{"formula": "matlockite-type BaFI", "xc": "PBEsol", "cell volume V (6 atoms) [Å³]": 168.0}
{"formula": "Ag1 Mg1 P1", "sg": "No. 129", "xc": "PBEsol", "cell volume V [Å³]": 103.8, "number of formula units Z": 2}